At the GGA-PBEsol level, NbSi₃CGe₃ (No. 25) shows a unit cell volume of 149.9 Å³, a number of atoms in the cell of 8 and a volume per atom of 18.73 Å³.
At the GGA-PBEsol level, Sr₄O₂I₃Br (No. 8) shows a cell volume V of 594.1 Å³ and a number of formula units Z of 2.
At the r2SCAN meta-GGA level, In₆NP₄As (No. 156) shows a cell volume (Z = 1) of 293.0 Å³.
At the PET-OMat-S (machine-learned potential) level, purple gold (AuAl₂) shows a cell volume V of 221.5 Å³ and a number of atoms in the cell of 12.
At the PET-OMat-S+D3(BJ) (machine-learned potential) level, iodine(I) fluoride (No. 63) (remark: doubtful: it relaxed to a cell whose proportions differ from the given one's by over 8%) shows a conventional cell volume of 224.7 Å³ and a number of atoms in the cell of 8.
At the r2SCAN meta-GGA level, Na₂ZnCl₂Br₂ (No. 65) shows a unit cell volume of 348.8 Å³ and a number of formula units Z of 2.
At the GGA-PBEsol level, Rb₄SSe (No. 123) shows a unit cell volume of 239.0 Å³ and a number of formula units Z of 1.
According to GGA-PBEsol, LaC₆ (No. 194) has a unit cell volume of 153.0 Å³ and a number of atoms in the cell of 14.
At the r2SCAN+rVV10 level, diyttrium tritelluride (No. 164) shows a unit cell volume (Z = 1) of 175.5 Å³ and a volume per atom of 35.10 Å³.
According to r2SCAN meta-GGA, Ca₂Ir₂Ga (No. 71) has a volume of the conventional unit cell (10 atoms) of 204.6 Å³.
According to r2SCAN meta-GGA, BaCaMn₂O₆ (No. 123) (remark: not the ground state) has a conventional cell volume of 111.7 Å³ and a number of formula units Z of 1.
According to GGA-PBEsol, ScVAlAs (No. 6) has a volume of the unit cell (Z = 2) of 130.4 Å³.
At the MACE-MPA-0 (machine-learned potential) level, HfTiO4 (Pmc21) (remark: doubtful) shows a unit cell volume (12 atoms) of 229.4 Å³.
At the r2SCAN+U level, Ag₃CoF₆ (No. 12) shows a unit-cell volume (20 atoms) of 304.0 Å³ and a volume per atom of 15.20 Å³.
According to TPSS, BaInO3 (Pm-3m) has a cell volume (5 atoms) of 76.45 Å³ and a volume per atom of 15.29 Å³.
According to PET-OMat-S (machine-learned potential), clinocervantite (antimony dioxide) has a volume of the conventional unit cell (24 atoms) of 322.8 Å³ and a volume per atom of 13.45 Å³.
At the r2SCAN+rVV10 level, Ag₂CdCl₅ (No. 63) shows a unit cell volume (32 atoms) of 825.3 Å³.
According to r2SCAN meta-GGA, ZrPtNi3Pd (R3m) has a unit-cell volume (hexagonal axes) of 244.2 Å³, a number of atoms in the cell of 18 and a volume per atom of 13.57 Å³.
At the GGA-PBE level, Zr₂Au₃In₃ (No. 38) shows a volume of the unit cell of 331.3 Å³, a number of formula units Z of 2 and a volume per atom of 20.71 Å³.
According to r2SCAN meta-GGA, ZrFe4Al (F-43m) has a volume of the unit cell (Z = 4) of 326.2 Å³.
According to r2SCAN meta-GGA, Ba3SiS (Imma) has a volume of the unit cell of 811.1 Å³ and a number of atoms in the cell of 20.
At the HSE06 hybrid DFT level, Mg2ZnHgTe4 (Pmm2) shows a unit cell volume of 262.8 Å³ and a number of formula units Z of 1.
According to HSE12s+SOC, HfTiInAl (No. 99) has a volume of the conventional unit cell (4 atoms) of 75.15 Å³.
According to r2SCAN+rVV10, ZrAsSe (P4/nmm) has a unit-cell volume of 117.9 Å³ and a number of formula units Z of 2.